triclinic TlBaYSi3O9 (P-1, no. 2), temperature: 300 | HSE06 | phonon thermal conductivity κph at 300 K in the best heat-conducting direction, calculated with HSE06: 1.40 W/m-K | direction-averaged LTC in the isotopically pure limit at 300 K (phonon BTE at the HSE06 level): 1.22 W/m-K | four-phonon scattering rate normalized to the total rate for heat-carrying phonons at 300 K (BTE at the HSE06 level): 13.0 % | mean free path above which phonons carry half of the heat at 300 K (Boltzmann transport, HSE06): 3.7 nm | lattice contribution to the a-axis thermal conductivity at 300 K (HSE06 + BTE): 1.25 W/m-K | lattice contribution to the thermal conductivity along b at 300 K (Boltzmann transport, HSE06 hybrid functional): 1.12 W/m-K